Calculated properties

formula; symmetry; functional; principal EFG component V_zz at the Cd site [×10²¹ V/m²]; EFG asymmetry parameter η at the Cd site; principal EFG component V_zz at the Fe site [×10²¹ V/m²]; EFG asymmetry parameter η at the Fe site
CdFe2I8; C2/m, no. 12; r2SCAN+U+rVV10; 2.34; 0.02; -3.31; 0.56